First-principles data

compound  theory  cell volume [Å³]  number of formula units Z
tolbachite (CuCl₂)  rev-vdW-DF2  128.7  2